Within r2SCAN shifted to the HSE06 gap, Li4Mo5O17 in P-1, #2 is found to have a n∞ of 2.14, an ε∞ of 4.56, an index of refraction at 589 nm of 2.20, a birefringence in the long-wavelength limit of 0.178, an optical anisotropy Δn (589 nm) of 0.195 and a Vd of 23.